{"formula": "TiPtZnIn", "sg": "F-43m", "case": "on the lattice of TiNiZnIn", "xc": "r²SCAN", "N(E) within ~0.2 eV of EF [states/eV per atom]": 0.472, "Fermi velocity averaged over the Fermi surface [10⁵ m/s]": 4.016, "polarization-averaged intraband plasma energy [eV]": 4.330, "bulk resistivity × MFP, directional mean [10⁻¹⁶ Ω m²]": 13.01}
{"formula": "Sn₈Mn₁₆Nb₇Ta", "sg": "F-43m, cubic", "xc": "r²SCAN", "maximum local moment m_max [μ_B]": 3.56, "net magnetization [T]": 0.95, "abs(P(EF)) [%]": 10, "magnetic energy difference ΔE = E_other − EFM (lowest-energy other order) [meV per magnetic atom]": 172}
{"formula": "NaCdAlF6", "sg": "Pnma", "xc": "r²SCAN", "electron effective mass [m₀]": 0.70}
{"formula": "MnNaSb", "sg": "P4/nmm, tetragonal", "xc": "r²SCAN", "root-mean-square displacement of Na along one axis at 0 K [Å]": 0.076, "root-mean-square displacement of Mn along one axis at 0 K [Å]": 0.049, "root-mean-square displacement of Sb along one axis at 0 K [Å]": 0.040}